Computed values

We ran HSE06 on Bi<sub>2</sub>Ta<sub>3</sub>Nb<sub>3</sub>S<sub>12</sub> [P-62m] (elements: Nb and Ta) and found that its energy of the cheapest swap of Nb and Ta is -0.07 eV.